| Formula | Space group | System | Method | Adsorption energy of CO in the RPA [eV] |
|---|---|---|---|---|
| Ti7WN8 | Fm-3m, #225 | (100) face | RPA, on RPBE's structures | -1.26 |